Computed values

r²SCAN+rVV10 gives Cl6 Cs1 Sr1 Y1 (space group P312) an electric field gradient (EFG) V_zz at cesium nuclei of -0.24 ×10²¹ V/m², a Cs-site field-gradient asymmetry parameter of 0.00, a magnitude of the Cs quadrupole coupling constant of 0.020 MHz, a frequency of the uppermost Cs NQR line of 0.004 MHz, an electric field gradient (EFG) V_zz at strontium nuclei of 1.86 ×10²¹ V/m² and a Sr-site field-gradient asymmetry parameter of 0.00.
r2SCAN gives Cu2 La1 Sb1 Sn1 (space group P4/nmm) an electric field gradient (EFG) V_zz at antimony nuclei of 3.96 ×10²¹ V/m², a Sb-site field-gradient asymmetry parameter of 0.00, a magnitude of the Sb quadrupole coupling constant of 52.0 MHz and a frequency of the uppermost Sb NQR line of 15.6 MHz.